Formula, Space group, Method, Remark, Result
Ta5Si3(211) [I4/mcm]/BaBr2(100) [Pnma] interface, -, r2SCAN+rVV10, this method failed a lab check: work of separation, work of separation 0.68 J/m²
cubic double perovskite Sr2NiIrO6, -, r2SCAN+U shifted to the HSE06 gap, -, direct absorption at 589 nm 0.42 per μm; efficiency of an ideal solar cell 0.5 μm thick by direct absorption 17.7 %
ordered ZnGa1.5Al0.5O4, R-3m, MACE-MPA-0+D3(BJ) (machine-learned potential), -, formation energy -2.20 eV per atom
BaCuPuS3, Cmcm, r2SCAN shifted to the HSE06 gap, -, computed onset above band gap 0.38 eV; onset of direct absorption at 10 per μm 1.91 eV; direct absorption at 589 nm 8.3 per μm; efficiency of an ideal solar cell 0.5 μm thick by direct absorption 23.0 %